Computed values

formula; space group; case; theory; remark; calculated band gap [eV]
Bi3CsSe5; Pnma; on the r2SCAN+rVV10 structure; HISS; -; 1.67
NiRb2Br5; I4mm; -; HSE06; -; 0.73
Ba3AgRu2O9; P-3m1; -; HSE06; -; 0.00
GaAl3As2Sb2; P3m1; -; r²SCAN; doubtful: the gap is so narrow that the bands may be crossed or inverted; 0.10
UBaTe6; P21/c; -; HSE06; -; 1.37
BaFeSeO6; C2; spins up-down-up-down; GW (G0W0 from r2SCAN); -; 2.17
CaSn0.75Rh0.25O3; Pnma; random alloy; HSE06; -; 1.37
CoMoF7; P-1; -; HSE06+D3; -; 1.81
1:2 ordered perovskite barium magnesium tantalate; -; -; r2SCANh; -; 4.72
Pt2SrO5; P42/mnm; -; HSE06; -; 2.19
TlYS2; R-3m; -; HSE06; -; 2.06
Tl2WCl6; Fm-3m; -; HSE06; -; 0.00